DFT results

Formula	Symmetry	Case	Functional	Remark	Result
Li2MgBr4	Pc	-	DFT-r2SCAN	-	magnetic moment per atom 0.00 μB per atom
Cs₃SbS₂F₄	No. 8	-	r²SCAN+rVV10	-	calculated energy gap 1.93 eV
hcp Mg	No. 194	+3% isotropic strain within the (10-10) plane	DFT-PBEsol	doubtful	frequency of the lowest Γ-point optical mode (negative values denote imaginary frequencies) 108.9 cm^-1
LiCrP₂O₇	No. 4	-	PBE+U	-	maximum site-projected spin moment 2.920 μB
CHPO	Pmn21	-	DFT-r2SCAN	-	heat of formation -0.69 eV atom⁻¹
Li₃SrAlS₄	No. 23	-	DFT-PBE	-	V/N 20.3 A^3/atom
Cs2Te2	Cmmm	temperature: 300	self-consistent phonons (a learned potential corrected by r²SCAN+rVV10, on DFT's structure as the potential relaxed it when warm)	-	temperature above which the structure is dynamically stable by SCPH with a machine-learning potential corrected to r2SCAN 0.0 K; anharmonicity measure σ^A at room temperature without zero-point motion (SCPH, r2SCAN-corrected potential) 0.28
Y2Te5O13	P-1	-	DFT-r2SCAN	-	optical dielectric constant 4.28
TlCaBr₃	No. 62	-	DFT-HSE06	-	calculated energy gap 4.83 eV
ZnAu(CN)₃	No. 39	-	r²SCAN, of the electrons alone, at long wavelengths	-	index of refraction 1.678; Δn 0.155
LiInTe₂	No. 156	-	PET-MAD-S 1.6 (machine-learned potential)	-	V/N 32.8 A^3/atom
SbGaSe₂Te	No. 160	2D sheet, 3 layers thick	DFT-r2SCAN	doubtful: it includes the strain energy of another functional's geometry	cleavage energy Ecl 0.06 J/m2
Hg5Se2Te3	I-4m2	-	PBE0	-	calculated min. direct gap 0.436 eV
zinc-blende BeS	-	+1.5% [111] uniaxial strain	PET-OMAD-S (machine-learned potential)	without LO-TO splitting	highest-frequency Γ mode without LO–TO splitting 569 cm^-1
Sr₂Pt	No. 62	non-spin-polarized	DFT-r2SCAN	-	calculated energy gap 0.00 eV
ScFeGa5	P4/mmm	-	r²SCAN, from the Fermi surface	-	average plasma frequency 3.16 eV